Crystal	Space group	Method	Sn-site bond distance averaged over the first neighbor shell [angstrom]
SnHfO₄	C2/m, no. 12	DFT-r2SCAN	1.942